Simulation summary

Calculations on MnZnCl2 (space group C2/m, #12) with HSE06 hybrid DFT (remark: doubtful: it relaxed to a cell whose proportions differ from the given one's by over 8%) yield a magnetic moment of 0.00 μB/formula unit.